Simulation summary

Task: estimate the HSE06 result for orthorhombic PtGeSe [Pca21].
Answer: lattice thermal conductivity in its best direction at 300 K by the Boltzmann equation in HSE06 20.29 W/(m K)

Task: estimate the HSE06 result for trigonal Zn2SrAs2 [P-3m1] (temperature: 300, grain: 1).
Answer: lattice thermal conductivity in its best direction at 300 K by the Boltzmann equation in HSE06 5.11 W/(m K), mean lattice thermal conductivity with one isotope of each element at 300 K by the Boltzmann equation in HSE06 4.55 W/(m K), share of the heat-carrying phonons' scattering that is by four-phonon collisions at 300 K by the Boltzmann equation in HSE06 6.4 %, free path beyond which half of the heat is carried at 300 K by the Boltzmann equation in HSE06 40.6 nm, lattice thermal conductivity along a at 300 K by the Boltzmann equation in HSE06 5.11 W/(m K) and lattice thermal conductivity along b at 300 K by the Boltzmann equation in HSE06 5.11 W/(m K)

Q: What does HSE06 give for monoclinic Ga2Mg2SrN4 [Cm]?
A: The lattice thermal conductivity in its best direction at 300 K by the Boltzmann equation in HSE06 is 13.13 W/(m K).

Task: estimate the HSE06 result for tetragonal Ti2AlAsO8 [I-42d] (temperature: 300).
Answer: lattice thermal conductivity in its best direction at 300 K by the Boltzmann equation in HSE06 19.20 W/(m K), mean lattice thermal conductivity with one isotope of each element at 300 K by the Boltzmann equation in HSE06 18.58 W/(m K), share of the heat-carrying phonons' scattering that is by four-phonon collisions at 300 K by the Boltzmann equation in HSE06 3.8 %, free path beyond which half of the heat is carried at 300 K by the Boltzmann equation in HSE06 87.3 nm, lattice thermal conductivity along a at 300 K by the Boltzmann equation in HSE06 19.20 W/(m K) and lattice thermal conductivity along b at 300 K by the Boltzmann equation in HSE06 19.20 W/(m K)

Task: estimate the HSE06 result for iridarsenite (iridium diarsenide) (temperature: 300).
Answer: lattice thermal conductivity in its best direction at 300 K by the Boltzmann equation in HSE06 39.74 W/(m K), mean lattice thermal conductivity with one isotope of each element at 300 K by the Boltzmann equation in HSE06 37.98 W/(m K), share of the heat-carrying phonons' scattering that is by four-phonon collisions at 300 K by the Boltzmann equation in HSE06 2.0 %, free path beyond which half of the heat is carried at 300 K by the Boltzmann equation in HSE06 167.9 nm, lattice thermal conductivity along a at 300 K by the Boltzmann equation in HSE06 35.53 W/(m K) and lattice thermal conductivity along b at 300 K by the Boltzmann equation in HSE06 38.86 W/(m K)

Task: estimate the HSE06 result for Li3AsO4 [Pmn21] (temperature: 300).
Answer: lattice thermal conductivity in its best direction at 300 K by the Boltzmann equation in HSE06 16.85 W/(m K), mean lattice thermal conductivity with one isotope of each element at 300 K by the Boltzmann equation in HSE06 13.96 W/(m K), share of the heat-carrying phonons' scattering that is by four-phonon collisions at 300 K by the Boltzmann equation in HSE06 4.8 %, free path beyond which half of the heat is carried at 300 K by the Boltzmann equation in HSE06 42.0 nm, lattice thermal conductivity along a at 300 K by the Boltzmann equation in HSE06 13.68 W/(m K) and lattice thermal conductivity along b at 300 K by the Boltzmann equation in HSE06 10.90 W/(m K)

Q: What does HSE06 give for monoclinic ZnBi4O9 [P2/c]?
A: The lattice thermal conductivity in its best direction at 300 K by the Boltzmann equation in HSE06 is 1.78 W/(m K).

Task: estimate the HSE06 result for rhombohedral BeBPS [R3m] (temperature: 300).
Answer: lattice thermal conductivity in its best direction at 300 K by the Boltzmann equation in HSE06 256.57 W/(m K), mean lattice thermal conductivity with one isotope of each element at 300 K by the Boltzmann equation in HSE06 259.96 W/(m K), share of the heat-carrying phonons' scattering that is by four-phonon collisions at 300 K by the Boltzmann equation in HSE06 3.7 %, free path beyond which half of the heat is carried at 300 K by the Boltzmann equation in HSE06 479.0 nm, lattice thermal conductivity along a at 300 K by the Boltzmann equation in HSE06 256.57 W/(m K) and lattice thermal conductivity along b at 300 K by the Boltzmann equation in HSE06 256.57 W/(m K)

Task: estimate the HSE06 result for Mg3Hg2Se5 [I-4m2].
Answer: lattice thermal conductivity in its best direction at 300 K by the Boltzmann equation in HSE06 2.26 W/(m K)